Calculated properties

RPA@r2SCAN gives hexagonal KTaO₂ [No. 194] (remark: doubtful: it includes the strain energy of another functional's geometry) a heat of formation of -2.3 eV per atom.